Calculations on tetragonal O6PbSn2Sr in P4/mmm with PBEsol yield a volume of the unit cell (Z = 1) of 134.4 Å³.